Computed values

We ran BEEF-vdW on NbRh (P4/mmm) (+0.8% biaxial strain parallel to (100)) and found that its lowest optical-branch frequency at the BZ center (negative for an imaginary mode) is 146.0 cm⁻¹.
We ran optB88-vdW on the neutral strontium self-interstitial (Sr<sub>i</sub>) in SrRhCoO<sub>6</sub> (P312) (27 atoms/cell) and found that its N(E) within ~0.4 eV of E<sub>F</sub> is 0.701 states/eV per atom, its near-E<sub>F</sub> spin polarization is -13.08 %, its total spin magnetic moment of the cell is 2.554 μ_B and its largest local magnetic moment (spin contribution) is 0.580 μ_B.